amorphous 46.9SnO2–38.9ZnO–14.3Ga2O3 (mol%) by r²SCAN+rVV10 (remark: a learned potential made the glass) => high-frequency dielectric constant ε∞ 4.13, ε_static 14.7
amorphous Ge13Se53S26Te8 by r²SCAN+rVV10 (remark: a learned potential made the glass) => high-frequency dielectric constant ε∞ 6.39, ε_static 8.38
amorphous Si21Ge12Te38Se29 by r²SCAN+rVV10 (remark: a learned potential made the glass) => high-frequency dielectric constant ε∞ 7.82, ε_static 11.1
amorphous Sb54Se46 by r²SCAN+rVV10 (remark: a learned potential made the glass) => high-frequency dielectric constant ε∞ 17.5, ε_static 47.0
amorphous Ge18Se70Te12 by r²SCAN+rVV10 (remark: a learned potential made the glass) => high-frequency dielectric constant ε∞ 7.78, ε_static 11.2
amorphous Hf65Al20Si15 oxynitride with 50% N by r²SCAN+rVV10 (remark: a learned potential made the glass) => high-frequency dielectric constant ε∞ 5.18, ε_static 21.9
amorphous Si94Al6 oxide by r²SCAN+rVV10 (remark: a learned potential made the glass; the cells have voids) => high-frequency dielectric constant ε∞ 2.14, ε_static 3.89
amorphous 37.9Y2O3–27.6HfO2–27.6ZrO2–6.9SiO2 (mol%) by r²SCAN+rVV10 (remark: a learned potential made the glass) => high-frequency dielectric constant ε∞ 4.05, ε_static 20.2